Sr2K2AsP (space group No. 115) was studied in PET-OMat-S (machine-learned potential), where its min. optical phonon freq. at Γ (imag. as negative) equals 64.50 cm^-1.

MnMgP2O7 (space group No. 2) was studied in r²SCAN+U shifted to the HSE06 gap, where its long-wavelength index of refraction equals 1.65, its high-frequency relative permittivity equals 2.71, its 589 nm refractive index equals 1.66, its optical birefringence (λ → ∞) equals 0.026, its Δn at 589 nm equals 0.027 and its ν_d equals 72.

Within r²SCAN+rVV10, C13H12BF2N3 (space group P-1) is found to have a density-of-states mass of conduction electrons of 5.4 m₀, a N_c at 300 K of 3.1e+20 cm^-3, a splitting between the lowest and second-lowest conduction bands of 0.10 eV, an effective mass (holes) of 5.3 m₀, a density of states effective mass of holes of 6.8 m₀ and a N_v at 300 K of 4.4e+20 cm^-3.

Within r²SCAN+rVV10 shifted to the HSE06 gap, Sr4Se3S (space group No. 123) is found to have a long-wavelength index of refraction of 2.15, a high-frequency relative permittivity of 4.62, a 589 nm refractive index of 2.25, an optical birefringence (λ → ∞) of 0.001, a Δn at 589 nm of 0.001 and a ν_d of 15.

Within PBEsol+DMFT, NiIr2Ge4 (space group No. 12) is found to have a largest long-lived d-shell local moment in the paramagnetic state of 0.029 Bohr magnetons, a highest instantaneous on-site magnetic moment of the d electrons of 0.992 Bohr magnetons and a quasiparticle mass enhancement of 1.038.

Sr2Au3Ge (space group R-3m) was studied in DFT (PBEsol), where its DOS within ~0.2 eV of E_F equals 0.409 states/eV per atom.

Within r²SCAN+U, Li2NiSnP2O8 (space group No. 11) is found to have an atomic volume of 12 A^3/atom.

Within DFT (PBEsol), SnAuPdSc (space group No. 216) is found to have a DOS within ~0.2 eV of E_F of 0.408 states/eV per atom, a mean Fermi velocity ⟨v_F⟩ of 6.420 10⁵ m/s, an elastic stiffness coefficient c11 of 127.4 GPa, an elastic stiffness coefficient c12 of 128.8 GPa, an elastic stiffness coefficient c44 of 55.73 GPa and an orientationally averaged unscreened plasma frequency of 5.097 eV.

Within r²SCAN+rVV10, ThY3Cs3Te8 (space group No. 166) is found to have an average atomic basin volume of cesium from Bader analysis of 40.3 Å^3, an average atomic basin volume of yttrium from Bader analysis of 16.6 Å^3, an average atomic basin volume of thorium from Bader analysis of 24.0 Å^3 and an average atomic basin volume of tellurium from Bader analysis of 50.2 Å^3.

The (10-10) surface of LiSmGe (space group P-62m) (ending in Ge over Sm) was studied in r2SCAN meta-GGA, where its E_vac − E_F equals 3.8 eV.

AuMoV14 (space group No. 123) was studied in r2SCAN meta-GGA, where its electronic density of states at the Fermi level N(E_F) equals 0.96 per eV per atom.

CuPtMg2 (space group No. 119) was studied in r2SCAN meta-GGA, where its atomic volume equals 15 A^3/atom.

I-42d AgAlSe2(103) on I-42d AgInSe2(103) was studied in r²SCAN+rVV10 (remark: not checked against measurements), where its E_v(AgAlSe2) - E_v(AgInSe2) equals -0.34 eV and its E_c(AgAlSe2) - E_c(AgInSe2) equals 1.08 eV.

TiAsTe4 (space group C2/m) was studied in r²SCAN+rVV10, where its NN Ti–Te separation equals 2.76 Å and its NN As–Te separation equals 2.85 Å.

Within r²SCAN+rVV10, AgGaSi2P4 (space group I-42m) is found to have a calculated bandgap energy of 0.6 eV.

Within r²SCAN+D3(BJ), AlBiO2S (space group No. 99) is found to have an ε_s of 27.